{"formula": "Se3 Y1 Zr1", "sg": "P1̄", "case": "neutral Zr-site vacancy, 30-atom simulation cell, with respect to the elemental phases", "xc": "DFT-r2SCAN", "defect formation enthalpy ΔH_f [eV]": 1.46}
{"formula": "Co6 Ge6 Ti1", "sg": "P6/mmm", "case": "-2.25% [0001] uniaxial strain, lateral dimensions fixed", "xc": "DFT-PBEsol", "computed electronic band gap [eV]": 0.00}
{"formula": "Cu1 H3 Ni1", "sg": "Pm3̄m", "case": "using the LiNiH₃ cell parameters", "xc": "r²SCAN+rVV10", "magnetic moment per atom [μB/atom]": 0.00}
{"formula": "Al2 N1 O4 Ta1", "sg": "Pnma", "xc": "DFT-r2SCAN", "ε_s": 13.4}
{"formula": "1T-TaSe₂", "case": "uniaxial strain ε = -1% along [11̄00]", "xc": "DFT (LDA)", "average DOS within approximately ±0.2 eV of the Fermi level [states/eV per atom]": 0.464, "mean Fermi speed [10⁵ m/s]": 6.060, "strain energy E_s [meV/atom]": 0.992, "uniaxial stress σ (positive in tension) [GPa]": -1.490}
{"formula": "spinel CdFe₂O₄", "case": "(311) face, outermost layer half a layer of O, subsurface Fe and, on the other side, outermost layer half a layer of O, subsurface O", "xc": "r²SCAN+U", "avg. surface energy γ_s [J/m²]": 1.24, "E − E_VBM of occupied surface states [eV]": 0.68, "bulk CBM minus lowest unoccupied surface-state energy [eV]": 1.02, "isotropic part of the mean tensile surface stress [N/m]": 0.9}
{"formula": "Na₂ZnAlF₇ weberite", "case": "electron carriers", "xc": "HSE06 + spin-orbit coupling", "Seebeck coefficient α for a doping density of 1e+18/cm³ at 300 K [μV/K]": -416, "Seebeck coefficient α for a doping density of 1e+19/cm³ at 300 K [μV/K]": -224, "Seebeck coefficient α for a doping density of 1e+20/cm³ at 300 K [μV/K]": -74}
{"formula": "Hf1 Mg1 O6 Y2", "sg": "P2₁/c", "xc": "DFT-r2SCAN", "4d orbital population per Y atom (occupied states)": 1.2, "centroid of the occupied Y 4d PDOS (E_VBM = 0) [eV]": -2.29, "5d orbital population per Hf atom (occupied states)": 1.7, "centroid of the occupied Hf 5d PDOS (E_VBM = 0) [eV]": -2.76, "2p orbital population per O atom (occupied states)": 5.0, "centroid of the occupied O 2p PDOS (E_VBM = 0) [eV]": -1.69}